DFT results

RbLiSiF6 (space group P312) was studied in PET-MAD-S 1.6 (machine-learned potential), where its cell volume V (9 atoms) equals 130.8 Å³ and its volume per atom equals 14.54 Å³.
NaH6TeO6F (space group R3) was studied in r2SCAN+rVV10, where its cell volume V (hexagonal axes) equals 408.6 Å³, its number of formula units Z equals 3 and its volume per atom equals 9.080 Å³.
Within r2SCAN meta-GGA, PtPS (space group P2_13) is found to have a cell volume V (12 atoms) of 200.1 Å³.
NiPtAg6Cu8 (space group Pm) was studied in GGA-PBEsol, where its cell volume V equals 218.1 Å³, its number of atoms in the cell equals 16 and its volume per atom equals 13.63 Å³.
AlGa5P2As4 (space group C2/m) was studied in SevenNet-l3i5 (machine-learned potential), where its cell volume V (24 atoms) equals 446.8 Å³.
La3Si2 (space group P4/mbm) was studied in PET-OMat-S (machine-learned potential), where its cell volume V (10 atoms) equals 279.9 Å³.
Within SOGGA, LaCoSi (space group P4/nmm) is found to have a cell volume V (6 atoms) of 112.9 Å³.
Within GGA-PBEsol, GeSi7 (space group R3m) is found to have a cell volume V (hexagonal axes) of 488.5 Å³, a number of formula units Z of 3 and a volume per atom of 20.36 Å³.